* MgAg2SiSe4 (I-4): WC unit cell volume (Z = 2) 404.6 Å³, volume per atom 25.29 Å³